Task: estimate the HSE06 with spin–orbit coupling result for mobile holes (h⁺) in MgCdSeS (space group R3m).
Answer: Seebeck coefficient at 900 K (doping 1e+18 per cm³) 645 μV/K, Seebeck coefficient at 900 K (doping 1e+19 per cm³) 448 μV/K, Seebeck coefficient at 900 K (doping 1e+20 per cm³) 258 μV/K and Seebeck coefficient at 900 K (doping 1e+21 per cm³) 115 μV/K